DFT results

- alpha-silver antimony sulfide in C2/c, monoclinic: PBE conventional cell volume 789.6 Å³, number of formula units Z 8
- MgO2Rb2 in Ibam, orthorhombic: AM05 conventional cell volume 384.6 Å³, number of formula units Z 4, volume per atom 19.23 Å³
- HfRu2Si in Fm-3m, cubic: LAK conventional cell volume (Z = 4) 238.4 Å³
- LiNbO3-type magnesium titanate: TPSS conventional cell volume (hexagonal axes, Z = 6) 310.1 Å³
- Hf2NbSi4Ta in Pmmm, orthorhombic: PET-OMAD-S (machine-learned potential) conventional cell volume 130.5 Å³, number of formula units Z 1
- HfTiO4 in P-4m2: PBE conventional cell volume (6 atoms) 63.87 Å³
- La2CI2 in R-3m: r²SCAN+rVV10 conventional cell volume (hexagonal axes, Z = 3) 472.7 Å³, volume per atom 31.51 Å³
- STe5Zr3 in P3m1, trigonal: vdW-DF conventional cell volume (9 atoms) 296.0 Å³, volume per atom 32.89 Å³
- Cd2Hg2MgTe5 in I-4m2, tetragonal: AM05 conventional cell volume (20 atoms) 693.6 Å³
- Be2F5Li in P2_1, monoclinic: r²SCAN+rVV10 conventional cell volume (16 atoms) 169.8 Å³, volume per atom 10.61 Å³
- HfO8SiZr2 in C222, orthorhombic: MACE-MPA-0+D3(BJ) (machine-learned potential) conventional cell volume 309.4 Å³, number of atoms in the cell 24
- zinc-blende indium antimonide in F-43m, cubic: SCAN conventional cell volume (Z = 4) 278.0 Å³
- rock-salt zirconium carbide: SCAN conventional cell volume (8 atoms) 104.4 Å³
- TaIrCu2 in I4/mmm: PBEsol conventional cell volume (8 atoms) 108.8 Å³, volume per atom 13.60 Å³
- hcp chromium monohydride: vdW-DF2 conventional cell volume (Z = 2) 28.48 Å³
- Ag2ZnF4 in I4/mmm: SG4 conventional cell volume (Z = 2) 194.3 Å³, volume per atom 13.88 Å³
- Al3As4Tl in I-42m, tetragonal: r²SCAN+rVV10 conventional cell volume (16 atoms) 388.0 Å³
- cesium uranate (Cs2UO4) in I4/mmm, tetragonal: HSE06 conventional cell volume (Z = 2) 291.8 Å³, volume per atom 20.84 Å³
- Au3Hf2 in P4/nmm, tetragonal: HSE06 conventional cell volume 187.8 Å³, number of formula units Z 2, volume per atom 18.78 Å³
- Li2La2Pr4Ga in I4/mmm: r²SCAN conventional cell volume (18 atoms) 559.3 Å³
- cobalt monogermanide (CoGe) in P6/mmm, hexagonal: HSE06 conventional cell volume 79.65 Å³, number of formula units Z 3
- W2Ru3Al3 in Amm2: PBEsol conventional cell volume (16 atoms) 227.5 Å³
- AgGaPd2 in P4/mmm, tetragonal: vdW-DF3-opt2 conventional cell volume 60.91 Å³, number of atoms in the cell 4
- Ge5SiSn4 in Cm, monoclinic: LDA conventional cell volume 513.5 Å³, number of formula units Z 2, volume per atom 25.68 Å³